Computed values

formula	symmetry	case	theory	remark	result	measured
Zn4MnS5	P3m1, trigonal	-	r²SCAN	-	density 3.97 g/cm³; E_hull (compound itself excluded from the hull) 9 meV/atom; cohesive energy 3.39 eV atom⁻¹	-
Y4Bi2AsP	P2/m, monoclinic	-	HSE	-	calculated E_g (with SOC) 0.00 eV	-
Bi2Mg14Th2O21	C2/m, monoclinic	-	r²SCAN+U	-	density 5.86 g/cm³; E_hull (compound itself excluded from the hull) 50 meV/atom	-
GaMoSbSe5	P3	-	r²SCAN+rVV10	-	density 5.81 g/cm³; E_hull (compound itself excluded from the hull) 55 meV/atom; cohesive energy 3.70 eV atom⁻¹	-
orthorhombic FeSe2(101) with a cubic CaS(100) overlayer	-	-	r²SCAN+rVV10	-	work of separation 0.696 J/m²; d_min (film–substrate) 2.88 Å; interface dipole Δ -1.11 eV	-
Ba2NiBr6	P21/c	-	r²SCAN+U+rVV10	-	mean Bader charge on barium atoms 1.57 e; mean Bader charge on nickel atoms 1.02 e; mean Bader charge on bromine atoms -0.69 e	-
HfTaSnC	P-3m1, trigonal	-	r²SCAN	-	maximum ρλ over the transport axes 47.0 ×10⁻¹⁶ Ω m²	-
Zn3Se2Te	Imm2, orthorhombic	-	PET-MAD-S 1.6 (machine-learned potential)	-	atomic volume 25 Å3/atom	-
iron(II) hydrazinium sulfate	P-1, triclinic	-	r²SCAN+U+rVV10	-	B_0 45 GPa	-
AlInPSb	Cm, monoclinic	-	SevenNet-l3i5 (machine-learned potential)	-	polycrystalline longitudinal elastic wave velocity v_l 4.475 km s⁻¹; transverse elastic wave velocity in the polycrystal 2.388 km s⁻¹; Debye temperature derived from elastic moduli 261.8 K	-
CsLuGaF7	Amm2, orthorhombic	-	r²SCAN	without LO-TO splitting	highest optical phonon frequency at Γ 566 1/cm	-
CsLuCdTe3	Cmcm, orthorhombic	-	r²SCAN+rVV10	-	mass-specific isochoric heat capacity at 298 K 0.183 kJ/(kg K)	-
calcium silicon nitride	Pbca, orthorhombic	-	r²SCAN+D3	-	calculated direct band gap 4.04 eV	optical gap = 4.16 eV (orthorhombic, powder, diffuse reflection spectrum)
Sc2P3N7	P-42_1m, tetragonal	free holes	HSE06+SOC	-	900 K Seebeck coefficient when doped to 1e+18 carriers per cubic centimeter 796 μV K⁻¹; 900 K Seebeck coefficient when doped to 1e+19 carriers per cubic centimeter 598 μV K⁻¹; 900 K Seebeck coefficient when doped to 1e+20 carriers per cubic centimeter 400 μV K⁻¹; 900 K Seebeck coefficient when doped to 1e+21 carriers per cubic centimeter 209 μV K⁻¹	-
In9Ga2Sn	P4/mmm, tetragonal	-	r²SCAN	-	d_NN(In–Ga) 3.20 Å; smallest indium–indium separation d_min 3.20 Å; d_NN(In–Sn) 3.20 Å	-
MnP4O11	P-1, triclinic	-	r²SCAN+U	-	ΔE to next VB (same spin) 0.00 eV; absolute VBM↑–VBM↓ separation 0.10 eV	-
La2FeSn4	Amm2	-	r²SCAN	-	calculated E_g (with SOC) 0.00 eV	-
C22H16N2	P-1, triclinic	-	r²SCAN+rVV10	-	mean Bader charge on carbon atoms 0.05 e; mean Bader charge on nitrogen atoms -1.30 e	-
V12WGe3	Pmmm, orthorhombic	-	r²SCAN	-	imaginary part of the interband dielectric function at 0.5 eV 120; imaginary part of the interband dielectric function at 0.75 eV 77; imaginary part of the interband dielectric function at 1 eV 57; imaginary part of the interband dielectric function at 1.25 eV 50; imaginary part of the interband dielectric function at 1.5 eV 40; imaginary part of the interband dielectric function at 2 eV 27	-
NbW2Si6	C222, orthorhombic	-	HSE12s	-	atomic volume 14 Å3/atom	-
TbNi12B6	R-3m	-	r²SCAN	-	real part of the dielectric constant at a wavelength of 633 nm -5.4; imaginary relative permittivity (2nk) at 633 nm 17	-
monoclinic hafnium oxide	P2_1/c, monoclinic	Lu_Hf–Mg_Hf center	r²SCAN	-	E_b for Lu_Hf^{-1} + Mg_Hf^{-2} -> (Lu_Hf-Mg_Hf)^{-3} (positive means attraction) -0.31 eV	-
RbNaZn2Br6	C2/c, monoclinic	-	HSE	-	calculated E_gap 4.7 eV	-
Na3PaTi2S6	C2/m, monoclinic	-	HSE	-	calculated E_gap 1.2 eV	-
Mn2CoRh9	P4/mmm, tetragonal	-	r²SCAN+SOC	-	μ_orb of Co (spins ∥ c) 0.085 μ_B; orbital magnetic moment of cobalt with spins along the a axis 0.079 μ_B	-
Pb4Sn2Sb2O13	Imm2, orthorhombic	-	r²SCAN	-	electron effective mass m* 0.31 m_e	-
γ′-Fe3PtN	-	(100) slab, Fe2N-terminated, with FePt beneath	r²SCAN	-	work function Φ 4.1 eV	-
C6H7NTe3	P21/m	-	HSE06+D3	-	calculated E_gap 0.9 eV	-
β-tellurium monoiodide	C2/m, monoclinic	T = 300 K	r²SCAN+rVV10	-	v_median of heat carriers along the axis of largest κ 1.1 km s⁻¹; median lifetime of heat-carrying phonons along the direction of highest thermal conductivity 5.6 ps	-
LiBaB3S6	Cc	-	r²SCAN	-	wavenumber of the most intense Raman band 73 1/cm; percent area of the most intense Raman band 11; differential Raman cross section per unit volume of the strongest line 100 ×10⁻⁹ per cm per sr; total Raman scattering efficiency 950 ×10⁻⁹ per cm per sr; average high-frequency dielectric constant ε_∞ 3.98	-
LaMg10Zn2	Fmmm	-	r²SCAN	-	orbital-resolved DOS at E_F for La 5d (eV⁻¹ per La atom) 1.05; orbital-resolved DOS at E_F for La 4f (eV⁻¹ per La atom) 0.087; orbital-resolved DOS at E_F for Zn 3d (eV⁻¹ per Zn atom) 0.004	-
La2Zn4GaAl3	C222, orthorhombic	Hf_La center, 1 out of 6	PET-MAD-S 1.6 (machine-learned potential)	-	energy of substitution 2.3 eV	-